Computed values

When ZrCo6Si6 (space group P6/mmm) is calculated with PBEsol, the unit cell volume is 152.2 Å³ and the number of atoms in the cell is 13.
When Cd2ZrN2 (space group P-3m1) is calculated with PET-OMAD-S (machine-learned potential), the unit cell volume (Z = 1) is 72.32 Å³.